{"formula": "Sr3Mg4Zn2N6", "sg": "C2/m", "xc": "DFT-r2SCAN", "energy of formation [eV/atom]": -0.73}
{"formula": "BaSn3O4 (21-30) surface", "sg": "P-62c", "case": "top layer Sn, then Sn, 2 O (out of Sn2O2), BaO (out of BaSnO), BaO, Sn, Sn, SnO2 (out of Sn2O2) and 2 O, from the bulk band edges", "xc": "DFT-r2SCAN", "surface electron affinity [eV]": 2.68}